## Li2MgCdAs2 (P-4m2)
r2SCAN meta-GGA results
V/N: 20.1 Å3/atom

## Mg2ZnGa8 (P4/mmm)
r2SCAN meta-GGA results
ρλ along the worst axis: 10.4 ×10⁻¹⁶ Ω m²

## CuZnGaSe3 (Cm)
DFT-LDA results
remark: without LO-TO splitting
highest Γ-point phonon frequency: 267 cm⁻¹

## Mn2Co8Al3In3 (Pm)
HSE06 hybrid DFT results
magnetic moment: 1.10 Bohr magnetons per atom